Calculated properties

Q: What does r2SCAN+rVV10 give for W2B(101)/Bi2Se3(0001) (remark: this method failed a lab check: work of separation)?
A: The work of separation is 2.03 J m-2.

Q: What does DFT-r2SCAN give for AlPO4 (aluminum phosphate) (space group P2/c, no. 13)?
A: The ρ_calc is 4.268 g/cc, the mean nearest-neighbour distance is 1.695 Å, the a is 4.172 Å, the lattice parameter b is 5.071 Å, the c is 4.492 Å and the ∠(a, c) of the conventional cell is 93.02 °.
When AlPO4 (hexagonal, P3121) is measured, the density is 2.59 g/cm³ (298 K).

Q: What does r2SCAN+rVV10 give for 3R-calcium digermanide (space group R-3m, no. 166)?
A: The density of states within about 0.2 eV of the Fermi energy is 0.160 states/eV per atom and the average band velocity magnitude at E_F is 4.432 10⁵ m/s.

Q: What does r2SCAN+rVV10 give for MnMo2Se4S2 (space group Cc)?
A: The average volume per atom is 20 Å3/atom.

Q: What does rev-vdW-DF2 give for L12 Pt3Cu?
A: The theoretical band gap is 0.0 eV.

Q: What does DFT (LDA) give for Ni4InSn2Sb (space group I4/mmm, no. 139) (remark: doubtful: it includes the strain energy of another functional's geometry)?
A: The formation energy from the elements is 0.2 eV per atom.

Q: What does DFT-r2SCAN give for Mn4Cr3Se8 (space group R-3m, no. 166)?
A: The formation energy from the elements is -0.8 eV per atom.

Q: What does r2SCAN+rVV10 give for AgBi2Cl8 (space group P-1, no. 2)?
A: The E_hull is 58 meV atom⁻¹, the cohesive energy (E_coh) is 2.70 eV per atom, the ρ_calc is 4.07 g/cc and the formation energy with SOC is -0.916 eV per atom.

Q: What does DFT-r2SCAN give for AgMg2AlSe4 (space group I-42m, no. 121) (remark: signs depend on the cell's orientation)?
A: The nonlinear optical coefficient d14 is -4.97 pm/V.

Task: estimate the r2SCAN with HSE06 band edges result for an O interstitial in wolframite-type indium vanadate.
Answer: ZPL of the conduction-band-to-defect transition (initial charge state +1) 1.92 eV, reorganisation energy λ for electron capture by a centre of charge +1 0.92 eV, ⟨ħω⟩ (e⁻ capture, initial q = +1) 62 meV, lower limit on the Huang–Rhys factor for electron capture by a center of charge +1 14.9, classical electron capture barrier ΔE_b (initial charge +1) 0.27 eV and vertical emission energy for radiative electron capture by the +1 state 1.00 eV

Task: estimate the r2SCAN+U result for ZrV3O9 (space group Cc).
Answer: centroid of the Zr-projected phonon DOS 193 cm-1, centroid of the V-projected phonon DOS 397 cm-1 and centroid of the O-projected phonon DOS 400 cm-1

Task: estimate the DFT-r2SCAN result for CoPSe (space group P213) (on the lattice of RhPSe).
Answer: lowest optical phonon frequency at Γ (imaginary shown as negative) 145.3 cm-1

Task: estimate the PET-OMat-S (machine-learned potential) result for Y6Co4NiPd (space group I4/mmm, no. 139) (ε_[100] = -2.4%, uniaxial).
Answer: average volume per atom 19 Å3/atom

Q: What does DFT-r2SCAN give for CaZn2TeO6 (space group R3, no. 146)?
A: The lowest optical phonon frequency at Γ (imaginary shown as negative) is 92.28 cm-1, the average ε_∞ is 3.812, the isotropically averaged refractive index n(λ → ∞) is 1.952 and the n_e − n_o is -0.040.

Q: What does DFT-HSE06 give for ordered Ga0.5Al1.5NP (space group P3m1, no. 156)?
A: The lowest optical phonon frequency at Γ (imaginary shown as negative) is 82.76 cm-1.

Task: estimate the r2SCAN+rVV10 result for PtOCl3 (space group P2/c).
Answer: E_hull 117 meV atom⁻¹, cohesive energy (E_coh) 3.05 eV per atom, ρ_calc 4.47 g/cc and formation energy with SOC -0.481 eV per atom

Task: estimate the DFT-HSE06 result for CaLaSi2 (space group Pmc2_1, no. 26).
Answer: formation energy from the elements -0.7 eV per atom

Task: estimate the r2SCAN+rVV10 result for the 1L-PtSe2/Ag(111) interface.
Answer: unrelaxed work of separation W_sep 0.886 J m-2, equilibrium interlayer distance d_eq 2.56 Å and contact work function 4.41 eV

Q: What does r2SCAN+rVV10 give for I4/mmm In(101) on Fm-3m YH2(110), fit 3?
A: The work of separation is 1.38 J m-2, the shortest nearest-neighbour distance across the interface is 3.18 Å and the ΔΦ (In relative to YH2) is 2.25 eV.

Task: estimate the DFT-r2SCAN result for the (110) facet of sinoite (disilicon dinitride oxide) (outermost layer SiN, subsurface O, from the bulk band edges).
Answer: surface ionisation energy 7.1 eV

Q: What does DFT-r2SCAN give for Be2B2O5 (space group C2, no. 5)?
A: The magnetic moment per atom is 0.0 μ_B/atom.

Q: What does DFT-r2SCAN give for Hf4Rh2In5 (space group P2/m, no. 10)?
A: The real dielectric function ε_1(633 nm) is -1.7 and the dielectric loss factor ε″ at 633 nm wavelength is 23.

Q: What does vdW-DF2 give for a neutral Se vacancy defect (site 2 of 4) in Na2B2Se7 (space group P-1, no. 2) (44-atom host supercell, chemical potentials taken from the elemental phases) (remark: doubtful: it includes the strain energy of another functional's geometry)?
A: The defect formation enthalpy ΔH_f is 0.5 eV.

Q: What does r2SCAN shifted to the HSE06 gap give for Ba3P3O10Br (space group P212121)?
A: The long-wavelength refractive index is 1.68, the electronic contribution to the dielectric constant is 2.83, the index of refraction at 589 nm is 1.70, the static electronic birefringence is 0.021, the birefringence (λ = 589 nm) is 0.022 and the V-number is 60.